Compound, Space group, Functional, Remark, Result
IrNi2Nb, "Cmcm, #63", DFT-r2SCAN, -, unit-cell volume (16 atoms) 208.8 Å³
LiZn2GaO4, Cmcm, DFT-r2SCAN, -, unit-cell volume (32 atoms) 376.0 Å³
BiO4I, "Pca21, #29", DFT-HSE06, -, unit-cell volume 366.0 Å³; number of formula units Z 4
Sn3Ge3S2Te4, "Cm, #8", PBE0, -, unit-cell volume (24 atoms) 682.3 Å³
VNaCs2S4, "Fddd, #70", r²SCAN+rVV10, -, unit-cell volume (Z = 8) 2101 Å³; volume per atom 32.83 Å³
cubic perovskite AlLaO3, -, MACE-MPA-0 (machine-learned potential), -, unit-cell volume 55.51 Å³; number of atoms in the cell 5; volume per atom 11.10 Å³
Mn3B4, Immm, DFT-PBEsol, -, unit-cell volume 108.0 Å³; number of atoms in the cell 14
Ga2S3, "Imm2, #44", DFT-r2SCAN, -, unit-cell volume (Z = 2) 218.7 Å³
KCl, -, DFT-r2SCAN, -, unit-cell volume 247.7 Å³; number of formula units Z 4
ScSb2S4Br, "C2/m, #12", DFT-PBEsol, doubtful: it relaxed to a cell whose proportions differ from the given one's by over 8%, unit-cell volume 367.8 Å³; number of atoms in the cell 16
NbZrN2, "P-6m2, #187", PET-OMat-S (machine-learned potential), -, unit-cell volume 45.83 Å³; number of atoms in the cell 4
CuHfO3, P-1, DFT-r2SCAN, -, unit-cell volume (80 atoms) 891.2 Å³